{"compound": "IrSb3", "space_group": "Im-3, #204", "method": "r2SCAN meta-GGA", "cell volume [Å³]": 811.3, "number of atoms in the cell": 32}
{"compound": "Ag5Zn6Ga", "space_group": "Immm", "method": "r2SCAN meta-GGA", "cell volume (Z = 2) [Å³]": 372.5}
{"compound": "zircon (ZrSiO4)", "method": "r2SCAN meta-GGA", "cell volume [Å³]": 262.8, "number of atoms in the cell": 24, "volume per atom [Å³]": 10.95}
{"compound": "La3VO6", "space_group": "Cmc21, #36", "method": "PBE+U", "cell volume (40 atoms) [Å³]": 650.8}
{"compound": "CaCrNiP2", "space_group": "F222", "method": "MACE-MPA-0 (machine-learned potential)", "cell volume [Å³]": 311.9, "number of atoms in the cell": 20}
{"compound": "Mn5Hg", "space_group": "Cmmm, #65", "method": "DFT (PBEsol)", "cell volume [Å³]": 148.0, "number of atoms in the cell": 12}
{"compound": "Hf3ZrN4", "space_group": "Pm-3m, #221", "method": "r2SCAN meta-GGA", "cell volume [Å³]": 93.60, "number of formula units Z": 1, "volume per atom [Å³]": 11.70}
{"compound": "PbZrS3", "space_group": "P4mm, #99", "method": "MACE-MPA-0 (machine-learned potential)", "cell volume [Å³]": 134.5, "number of formula units Z": 1}
{"compound": "Ba2AlGa3O8", "space_group": "P1, #1", "method": "MACE-MPA-0 (machine-learned potential)", "cell volume [Å³]": 228.0, "number of formula units Z": 1}
{"compound": "B2 FeRh", "space_group": "Pm-3m", "method": "DFT (PBEsol)", "cell volume [Å³]": 26.06, "number of atoms in the cell": 2, "volume per atom [Å³]": 13.03}
{"compound": "TiSn2SiO8", "space_group": "C2/m", "method": "DFT (PBE)", "cell volume (Z = 2) [Å³]": 261.8}
{"compound": "SrPd3P", "space_group": "P4mm, #99", "method": "r2SCAN meta-GGA", "cell volume [Å³]": 94.45, "number of atoms in the cell": 5}
{"compound": "VNb", "space_group": "Imma, #74", "method": "DFT (PBEsol)", "cell volume (8 atoms) [Å³]": 122.4}
{"compound": "BeSiS3", "space_group": "C222, #21", "method": "r²SCAN+rVV10", "cell volume (20 atoms) [Å³]": 354.0}
{"compound": "Ti3GeC2", "space_group": "P63/mmc, #194", "method": "HSE06 hybrid DFT", "cell volume (12 atoms) [Å³]": 145.2, "volume per atom [Å³]": 12.10}
{"compound": "HgZn5Se2Te4", "space_group": "P3m1, #156", "method": "DFT (PBEsol)", "cell volume [Å³]": 325.2, "number of atoms in the cell": 12}
{"compound": "NiSb", "space_group": "Fm-3m", "method": "MACE-MPA-0 (machine-learned potential)", "cell volume (8 atoms) [Å³]": 147.7}
{"compound": "MgFe2RuC", "space_group": "P4/mmm, #123", "method": "r2SCAN meta-GGA", "cell volume [Å³]": 61.25, "number of formula units Z": 1, "volume per atom [Å³]": 12.25}
{"compound": "Mn3OF5", "space_group": "C2/m", "method": "r²SCAN+U", "cell volume (Z = 4) [Å³]": 444.6, "volume per atom [Å³]": 12.35}
{"compound": "Ti2S2SeTe", "space_group": "P3m1, #156", "method": "rev-vdW-DF2", "cell volume (6 atoms) [Å³]": 130.9}
{"compound": "NH4FeS2", "space_group": "C2/m, #12", "method": "r²SCAN+rVV10", "cell volume (Z = 4) [Å³]": 393.9, "volume per atom [Å³]": 12.31}
{"compound": "VW", "space_group": "P21/m, #11", "method": "PET-OMAD-S (machine-learned potential)", "cell volume [Å³]": 57.52, "number of formula units Z": 2, "volume per atom [Å³]": 14.38}
{"compound": "WC-type VN", "method": "DFT (PBEsol)", "cell volume (Z = 1) [Å³]": 16.68}
{"compound": "ZrTeSe", "space_group": "C2/m, #12", "method": "r²SCAN+rVV10", "cell volume [Å³]": 343.0, "number of atoms in the cell": 12, "volume per atom [Å³]": 28.58}